Simulation summary

formula, space group, method, result
pyrite-type MgSe2, -, DFT (r2SCAN), unit-cell volume 270.2 Å³; number of atoms in the cell 12; volume per atom 22.51 Å³
RaSrBiSbO6, F-43m, r²SCAN50, volume of the unit cell (40 atoms) 607.2 Å³
BaSrPt2O6, No. 38, DFT (r2SCAN), unit cell volume 262.0 Å³; number of formula units Z 2
K3OsN3, No. 167, r²SCAN+rVV10, "volume of the conventional unit cell (hexagonal axes, 42 atoms) 916.9 Å³"